First-principles data

Q: What does HSE06 with r2SCAN's spin-orbit shift give for a MoSeS/ZrSe2 van der Waals heterostructure?
A: The calculated Eg(bottom layer) is 1.08 eV and the calculated Eg(top layer) is 1.94 eV.

Task: estimate the HSE06 with r2SCAN's spin-orbit shift result for MoSeS on MoS2.
Answer: calculated Eg(bottom layer) 2.074 eV and calculated Eg(top layer) 1.938 eV